Simulation summary

glassy AlSiON (33 at.% Al, 10.4 at.% Si, 29.5 at.% O and 27.2 at.% N) / r²SCAN+rVV10 (remark: a learned potential made the glass) / density 3.08 g/cm³
CsYZnTe3 in Cmcm / r²SCAN+rVV10 / nearest neighbours (Zn–Te) 2.63 Å / nearest neighbours (Y–Te) 3.07 Å / nearest neighbours (Cs–Te) 3.81 Å
Ba2Cu2HfS5 in C2/m, p-type conduction / r²SCAN + spin-orbit coupling (remark: The undoped crystal's own electrons and holes change the coefficient by 10 μV/K or more up to 10¹⁹ per cm³ at 600 K and up to 10²⁰ at 900 K, and the second set's often at heavier doping and lower temperature too. Those values, of which some even have their sign reversed, hang on the gap, and on giving electrons and holes the same relaxation time. r2SCAN usually makes a gap too narrow. HSE06 gives these bands a gap of 1.07 eV) / Seebeck coefficient at 900 K (doping 1e+18 per cm³) -96 μV/K / Seebeck coefficient at 900 K (doping 1e+19 per cm³) 52 μV/K / Seebeck coefficient at 900 K (doping 1e+20 per cm³) 276 μV/K / Seebeck coefficient at 900 K (doping 1e+21 per cm³) 142 μV/K
K3VS4 in Pnma / r²SCAN + spin-orbit coupling / valence spin splitting 0.00 meV / valence spin splitting coefficient α 0.00 eV Å / conduction spin splitting 0.00 meV / conduction spin splitting coefficient α 0.00 eV Å
Ti2Ir2Co2CdGa in P-4m2, constrained to the Ti2Ir2Co2ZnGa lattice / GGA-PBEsol / magnetic moment 0.13 μB per atom
ScCuZnAl in F-43m / HSE / density of states within about 0.2 eV of the Fermi level 0.239 states/eV per atom / mean Fermi velocity 9.796 10⁵ m/s / shear modulus (Hill average) 52.21 GPa / Young's modulus (Hill average) 132.9 GPa / elastic constant C11 138.7 GPa / elastic constant C12 77.25 GPa
BaGa2In2O7 in R32 / PBEsol+D3(BJ) (remark: doubtful: it includes the strain energy of another functional's geometry) / formation energy -1.61 eV per atom
film of cubic Ge(110) on tetragonal MgSiAs2(110), lattice match 3 / r²SCAN+rVV10 (remark: this method missed its lab check) / valence offset (film less substrate) 1.03 eV / conduction offset (film less substrate) -0.05 eV
RbNaLiTlF6 in P21 / derived from HSE06, and from the study of self-trapping (r²SCAN, with the carrier's self-interaction removed), with any spin-orbit correction / calculated band gap, with any spin-orbit shift, less the depth of the self-trapped electron's level 1.86 eV
Ba4SrAu5 in P4/mmm / r²SCAN / width of hyperbolic range 0.00 eV / mean interband ε2 from 800 to 2500 nm 7.0
Ta2TiSi3C6 in P3m1 / r²SCAN / lowest optical phonon at the zone centre (negative if imaginary) 51.39 cm⁻¹
LiBC (lithium borocarbide) in F-43m / r²SCAN / shear modulus 138 GPa / Young's modulus 341 GPa